crystal  space group  method  result
orthorhombic CsPb2InO6  Cmcm  r2SCAN+rVV10  cell volume 812.0 Å³; number of atoms in the cell 40
trigonal PdAuAg2  P-3m1  TM  unit cell volume (4 atoms) 78.24 Å³